Simulation summary

According to harmonic phonons in HSE06 (as a correction to r2SCAN's), Al<sub>2</sub>CaO<sub>4</sub> in P2<sub>1</sub>/m, #11 has a phonon entropy at 298 K calculated with the HSE06 hybrid functional of 90.3 J/(mol K), an isochoric phonon heat capacity at 298 K (harmonic, HSE06 hybrid functional) of 119.7 J/(mol K), an ω<sub>upper</sub>/ω<sub>lower</sub> of the lowest phonon gap (HSE06, 1 if none) of 1, a HSE06 hybrid-functional frequency of the top Gamma-point mode excluding the LO shift of 751 1/cm, a frequency of the most unstable phonon mode in HSE06 (negative, or 0 if all modes are stable) of 0 1/cm and a minimum Γ-point optical mode frequency with the HSE06 hybrid functional (imaginary modes negative) of 153 1/cm. When Al2CaO4 (P21/c) is measured, the heat capacity is 120.5 J/(mol K) (300 K). When Al2CaO4 (orthorhombic) is measured, the standard entropy is 114 J/(mol K).
According to r2SCAN+rVV10, amorphous Al–B–O–N (23.6 at.% Al, 21.8 at.% B, 27.9 at.% O and 26.8 at.% N) (remark: a learned potential made the glass) has a lattice vibrational entropy at 300 K of 1.31 k_B per atom and a phonon zero-point energy of 114 meV/atom.
At the r2SCAN level, the AuZn<sub>3</sub> crystal shows a (V<sub>compound</sub> − V<sub>elements</sub>)/V<sub>elements</sub> of -0.617 %, a heat of formation of -69.2 kJ/mol, a formation energy relative to competing phases of -23.2 kJ/mol, an elastic modulus of 88.1 GPa, a volume modulus of elasticity of 117 GPa and a polycrystalline shear modulus of 32 GPa.
At the r2SCAN level, CoMn<sub>5</sub>Ta<sub>6</sub> in Immm, #71 shows an energy above the convex hull of 17 meV/atom, a crystal binding energy relative to isolated atoms of 5.85 eV/atom, a Fermi-level density of states of 0.26 per eV per atom, an unrenormalized Sommerfeld coefficient γ<sub>0</sub> of 7.4 mJ/(mol K²), a density ρ of 13.86 g/cm^3 and a spin-orbit-corrected formation energy per atom of -0.145 eV/atom.